Computed values

We ran DFT (r2SCAN) on CuNi₅ [P6̄m2] and found that its EFG V_zz (Cu) is -0.28 ×10²¹ V/m², its electric field gradient asymmetry η at the copper nucleus is 0.00, its size of the Cu NMR quadrupolar coupling C_Q is 1.47 MHz and its highest ν_NQR(Cu) is 0.735 MHz.
We ran DFT (r2SCAN) on Sn₃Ag₃Sc₂ [Pmmm] and found that its EFG V_zz (Sc) is 0.88 ×10²¹ V/m², its electric field gradient asymmetry η at the scandium nucleus is 0.12, its size of the Sc NMR quadrupolar coupling C_Q is 4.68 MHz and its highest ν_NQR(Sc) is 1.00 MHz.
We ran DFT (r2SCAN) on Cu₂Pt₄Mg₂B [I4/mmm] and found that its EFG V_zz (B) is 1.06 ×10²¹ V/m², its electric field gradient asymmetry η at the boron nucleus is 0.00, its size of the B NMR quadrupolar coupling C_Q is 1.04 MHz and its highest ν_NQR(B) is 0.520 MHz.
We ran DFT (r2SCAN) on Au₄SiBi [Cmcm] and found that its EFG V_zz (Si) is 2.49 ×10²¹ V/m², its electric field gradient asymmetry η at the silicon nucleus is 0.55, its EFG V_zz (Bi) is 10.2 ×10²¹ V/m², its electric field gradient asymmetry η at the bismuth nucleus is 0.99, its size of the Bi NMR quadrupolar coupling C_Q is 104 MHz and its highest ν_NQR(Bi) is 15.9 MHz.
When double perovskite WCuSr₂O₆ is calculated with DFT (r2SCAN), the EFG V_zz (Sr) is -3.25 ×10²¹ V/m², the electric field gradient asymmetry η at the strontium nucleus is 0.00, the size of the Sr NMR quadrupolar coupling C_Q is 24.0 MHz, the highest ν_NQR(Sr) is 3.99 MHz, the EFG V_zz (Cu) is -17.1 ×10²¹ V/m² and the electric field gradient asymmetry η at the copper nucleus is 0.00.
When anapaite (Ca₂Fe(PO₄)₂·4H₂O) is calculated with r2SCAN+U, the EFG V_zz (Ca) is -2.34 ×10²¹ V/m², the electric field gradient asymmetry η at the calcium nucleus is 0.94, the size of the Ca NMR quadrupolar coupling C_Q is 2.31 MHz, the highest ν_NQR(Ca) is 0.448 MHz, the EFG V_zz (Fe) is 14.5 ×10²¹ V/m² and the electric field gradient asymmetry η at the iron nucleus is 0.09.
When PtNiSb₄ [P2/m] is calculated with DFT (r2SCAN), the EFG V_zz (Ni) is 1.47 ×10²¹ V/m², the electric field gradient asymmetry η at the nickel nucleus is 0.28, the size of the Ni NMR quadrupolar coupling C_Q is 5.75 MHz and the highest ν_NQR(Ni) is 2.91 MHz.
When SnLaOSe₂ [P4/nmm] is calculated with r2SCAN+rVV10, the EFG V_zz (O) is 1.24 ×10²¹ V/m², the electric field gradient asymmetry η at the oxygen nucleus is 0.00, the size of the O NMR quadrupolar coupling C_Q is 0.765 MHz and the highest ν_NQR(O) is 0.230 MHz.
We ran DFT (r2SCAN) on ZnPt₁₄Pd [Amm2] and found that its EFG V_zz (Zn) is 1.01 ×10²¹ V/m² and its electric field gradient asymmetry η at the zinc nucleus is 0.39.
When Y2SeS [R3m] is calculated with DFT (r2SCAN), the EFG V_zz (Se) is 2.14 ×10²¹ V/m², the electric field gradient asymmetry η at the selenium nucleus is 0.00, the EFG V_zz (S) is -0.90 ×10²¹ V/m², the electric field gradient asymmetry η at the sulfur nucleus is 0.00, the size of the S NMR quadrupolar coupling C_Q is 1.51 MHz and the highest ν_NQR(S) is 0.756 MHz.
We ran r2SCAN+rVV10 on Sr₃AsN [C2/m] and found that its EFG V_zz (As) is 7.77 ×10²¹ V/m², its electric field gradient asymmetry η at the arsenic nucleus is 0.62, its size of the As NMR quadrupolar coupling C_Q is 58.4 MHz and its highest ν_NQR(As) is 31.0 MHz.
We ran DFT (r2SCAN) on ZrAgGe₂O₇ [C2] and found that its EFG V_zz (Ag) is -11.6 ×10²¹ V/m², its electric field gradient asymmetry η at the silver nucleus is 0.15, its EFG V_zz (Zr) is 6.52 ×10²¹ V/m², its electric field gradient asymmetry η at the zirconium nucleus is 0.29, its size of the Zr NMR quadrupolar coupling C_Q is 27.8 MHz and its highest ν_NQR(Zr) is 8.19 MHz.
We ran DFT (r2SCAN) on Sr2Rh4ZnSb3 [P-4m2] and found that its EFG V_zz (Sr) is 0.95 ×10²¹ V/m², its electric field gradient asymmetry η at the strontium nucleus is 0.87, its size of the Sr NMR quadrupolar coupling C_Q is 6.98 MHz, its highest ν_NQR(Sr) is 1.09 MHz, its EFG V_zz (Zn) is 2.16 ×10²¹ V/m² and its electric field gradient asymmetry η at the zinc nucleus is 0.00.
We ran DFT (r2SCAN) on Na3Y3US8 [R-3m] and found that its EFG V_zz (Na) is -0.142 ×10²¹ V/m², its electric field gradient asymmetry η at the sodium nucleus is 0.33, its size of the Na NMR quadrupolar coupling C_Q is 0.358 MHz, its highest ν_NQR(Na) is 0.182 MHz, its EFG V_zz (Y) is 2.21 ×10²¹ V/m² and its electric field gradient asymmetry η at the yttrium nucleus is 0.33.
When MoGa₂MnO₆ [C2/c] is calculated with r2SCAN+U, the EFG V_zz (Mn) is 2.26 ×10²¹ V/m², the electric field gradient asymmetry η at the manganese nucleus is 0.77, the size of the Mn NMR quadrupolar coupling C_Q is 18.0 MHz, the highest ν_NQR(Mn) is 4.95 MHz, the EFG V_zz (Ga) is -4.21 ×10²¹ V/m² and the electric field gradient asymmetry η at the gallium nucleus is 0.57.
When AlRu₄Ti₃ [R3̄m] is calculated with DFT (r2SCAN), the EFG V_zz (Al) is -0.05 ×10²¹ V/m², the electric field gradient asymmetry η at the aluminum nucleus is 0.00, the size of the Al NMR quadrupolar coupling C_Q is 0.172 MHz and the highest ν_NQR(Al) is 0.052 MHz.
When Ba6As2N [P21/c] is calculated with r2SCAN+rVV10, the EFG V_zz (As) is 3.98 ×10²¹ V/m², the electric field gradient asymmetry η at the arsenic nucleus is 0.97, the size of the As NMR quadrupolar coupling C_Q is 29.9 MHz, the highest ν_NQR(As) is 17.2 MHz, the EFG V_zz (N) is -1.11 ×10²¹ V/m² and the electric field gradient asymmetry η at the nitrogen nucleus is 0.96.
We ran r2SCAN+rVV10 on NaSbBr2Cl4 [P42/m] and found that its EFG V_zz (Na) is 0.37 ×10²¹ V/m², its electric field gradient asymmetry η at the sodium nucleus is 0.00, its size of the Na NMR quadrupolar coupling C_Q is 0.940 MHz, its highest ν_NQR(Na) is 0.470 MHz, its EFG V_zz (Sb) is -3.45 ×10²¹ V/m² and its electric field gradient asymmetry η at the antimony nucleus is 0.00.
We ran r2SCAN+rVV10 on Y₂P [R3̄m] and found that its EFG V_zz (Y) is -1.12 ×10²¹ V/m², its electric field gradient asymmetry η at the yttrium nucleus is 0.00, its EFG V_zz (P) is 1.96 ×10²¹ V/m² and its electric field gradient asymmetry η at the phosphorus nucleus is 0.00.
We ran DFT (r2SCAN) on Pt₆FeTa₂ [C2/m] and found that its EFG V_zz (Ta) is -5.51 ×10²¹ V/m², its size of the Ta NMR quadrupolar coupling C_Q is 423 MHz, its highest ν_NQR(Ta) is 87.9 MHz, its EFG V_zz (Fe) is -3.64 ×10²¹ V/m² and its electric field gradient asymmetry η at the iron nucleus is 0.80.
When Ag14InSb [Amm2] is calculated with DFT (r2SCAN), the EFG V_zz (In) is 4.29 ×10²¹ V/m², the electric field gradient asymmetry η at the indium nucleus is 0.75, the size of the In NMR quadrupolar coupling C_Q is 80.1 MHz, the highest ν_NQR(In) is 12.7 MHz, the EFG V_zz (Sb) is -2.71 ×10²¹ V/m² and the electric field gradient asymmetry η at the antimony nucleus is 0.78.
We ran DFT (r2SCAN) on Pd5AgAu4 [P4/mmm] and found that its EFG V_zz (Ag) is -1.46 ×10²¹ V/m² and its electric field gradient asymmetry η at the silver nucleus is 0.00.
When AcOHS [P3m1] is calculated with DFT (r2SCAN), the EFG V_zz (H) is 3.95 ×10²¹ V/m², the electric field gradient asymmetry η at the hydrogen nucleus is 0.00, the size of the H NMR quadrupolar coupling C_Q is 0.273 MHz, the highest ν_NQR(H) is 0.205 MHz, the EFG V_zz (S) is -0.98 ×10²¹ V/m² and the electric field gradient asymmetry η at the sulfur nucleus is 0.00.
We ran r2SCAN+rVV10 on HfBa₂S₄ [I4/mmm] and found that its EFG V_zz (Ba) is -4.50 ×10²¹ V/m², its electric field gradient asymmetry η at the barium nucleus is 0.00, its size of the Ba NMR quadrupolar coupling C_Q is 25.7 MHz, its highest ν_NQR(Ba) is 12.8 MHz, its EFG V_zz (Hf) is -2.70 ×10²¹ V/m² and its electric field gradient asymmetry η at the hafnium nucleus is 0.00.